DFT results

[HSE06 + spin-orbit coupling] Ni3Ti-type HfPd3, free holes: Seebeck coefficient S at room temperature and doping concentration 1e+18 cm⁻³ = 1 μV K⁻¹, Seebeck coefficient S at room temperature and doping concentration 1e+19 cm⁻³ = 1 μV K⁻¹, Seebeck coefficient S at room temperature and doping concentration 1e+20 cm⁻³ = 1 μV K⁻¹, Seebeck coefficient S at room temperature and doping concentration 1e+21 cm⁻³ = 2 μV K⁻¹
[HSE06 + spin-orbit coupling] Ba2HfO4 (I4/mmm), electrons: Seebeck coefficient S at room temperature and doping concentration 1e+18 cm⁻³ = -415 μV K⁻¹, Seebeck coefficient S at room temperature and doping concentration 1e+19 cm⁻³ = -224 μV K⁻¹, Seebeck coefficient S at room temperature and doping concentration 1e+20 cm⁻³ = -79 μV K⁻¹, Seebeck coefficient S at room temperature and doping concentration 1e+21 cm⁻³ = -44 μV K⁻¹
[r2SCAN + spin-orbit coupling] LiCa3SbO6 (R-3c, #167), electrons as charge carriers: Seebeck coefficient S at room temperature and doping concentration 1e+18 cm⁻³ = -394 μV K⁻¹, Seebeck coefficient S at room temperature and doping concentration 1e+19 cm⁻³ = -204 μV K⁻¹, Seebeck coefficient S at room temperature and doping concentration 1e+20 cm⁻³ = -64 μV K⁻¹
[r2SCAN + spin-orbit coupling] SnS2 (Fd-3m), holes: Seebeck coefficient S at room temperature and doping concentration 1e+18 cm⁻³ = 765 μV K⁻¹, Seebeck coefficient S at room temperature and doping concentration 1e+19 cm⁻³ = 567 μV K⁻¹, Seebeck coefficient S at room temperature and doping concentration 1e+20 cm⁻³ = 369 μV K⁻¹, Seebeck coefficient S at room temperature and doping concentration 1e+21 cm⁻³ = 177 μV K⁻¹
[r2SCAN + spin-orbit coupling] Ca3WO6 (C2/m, #12), free holes (remark: The holes are so heavy that they may hop rather than move in bands, which the calculation assumes): Seebeck coefficient S at room temperature and doping concentration 1e+18 cm⁻³ = 815 μV K⁻¹, Seebeck coefficient S at room temperature and doping concentration 1e+19 cm⁻³ = 617 μV K⁻¹, Seebeck coefficient S at room temperature and doping concentration 1e+20 cm⁻³ = 418 μV K⁻¹, Seebeck coefficient S at room temperature and doping concentration 1e+21 cm⁻³ = 220 μV K⁻¹
[HSE06 + spin-orbit coupling] B1 LaN, electrons as charge carriers: Seebeck coefficient S at room temperature and doping concentration 1e+18 cm⁻³ = -448 μV K⁻¹, Seebeck coefficient S at room temperature and doping concentration 1e+19 cm⁻³ = -254 μV K⁻¹, Seebeck coefficient S at room temperature and doping concentration 1e+20 cm⁻³ = -94 μV K⁻¹, Seebeck coefficient S at room temperature and doping concentration 1e+21 cm⁻³ = -25 μV K⁻¹
[r2SCAN + spin-orbit coupling] TlSb4F13 (I-4, #82), free holes (remark: The holes are so heavy that they may hop rather than move in bands, which the calculation assumes): Seebeck coefficient S at room temperature and doping concentration 1e+18 cm⁻³ = 715 μV K⁻¹, Seebeck coefficient S at room temperature and doping concentration 1e+19 cm⁻³ = 517 μV K⁻¹, Seebeck coefficient S at room temperature and doping concentration 1e+20 cm⁻³ = 320 μV K⁻¹, Seebeck coefficient S at room temperature and doping concentration 1e+21 cm⁻³ = 127 μV K⁻¹
[r2SCAN + spin-orbit coupling] Sn3F8 (P21/c), electrons: Seebeck coefficient S at room temperature and doping concentration 1e+18 cm⁻³ = -538 μV K⁻¹, Seebeck coefficient S at room temperature and doping concentration 1e+19 cm⁻³ = -342 μV K⁻¹, Seebeck coefficient S at room temperature and doping concentration 1e+20 cm⁻³ = -172 μV K⁻¹, Seebeck coefficient S at room temperature and doping concentration 1e+21 cm⁻³ = -66 μV K⁻¹
[r2SCAN + spin-orbit coupling] Sr3Lu4O9 (R3, #146), free holes (remark: The holes are so heavy that they may hop rather than move in bands, which the calculation assumes): Seebeck coefficient S at room temperature and doping concentration 1e+18 cm⁻³ = 708 μV K⁻¹, Seebeck coefficient S at room temperature and doping concentration 1e+19 cm⁻³ = 510 μV K⁻¹, Seebeck coefficient S at room temperature and doping concentration 1e+20 cm⁻³ = 316 μV K⁻¹, Seebeck coefficient S at room temperature and doping concentration 1e+21 cm⁻³ = 141 μV K⁻¹
[HSE06 + spin-orbit coupling] CsSbClF3 (I-42m, #121), free holes: Seebeck coefficient S at room temperature and doping concentration 1e+18 cm⁻³ = 626 μV K⁻¹, Seebeck coefficient S at room temperature and doping concentration 1e+19 cm⁻³ = 428 μV K⁻¹, Seebeck coefficient S at room temperature and doping concentration 1e+20 cm⁻³ = 230 μV K⁻¹, Seebeck coefficient S at room temperature and doping concentration 1e+21 cm⁻³ = 47 μV K⁻¹
[r2SCAN + spin-orbit coupling] Ca2Ge3O8 (C2/m, #12), electrons as charge carriers: Seebeck coefficient S at room temperature and doping concentration 1e+18 cm⁻³ = -375 μV K⁻¹, Seebeck coefficient S at room temperature and doping concentration 1e+19 cm⁻³ = -187 μV K⁻¹, Seebeck coefficient S at room temperature and doping concentration 1e+20 cm⁻³ = -56 μV K⁻¹
[r2SCAN + spin-orbit coupling] ordered Cd0.25Zn0.75Se (P-43m, #215), electrons as charge carriers: Seebeck coefficient S at room temperature and doping concentration 1e+18 cm⁻³ = -226 μV K⁻¹, Seebeck coefficient S at room temperature and doping concentration 1e+19 cm⁻³ = -78 μV K⁻¹, Seebeck coefficient S at room temperature and doping concentration 1e+20 cm⁻³ = -22 μV K⁻¹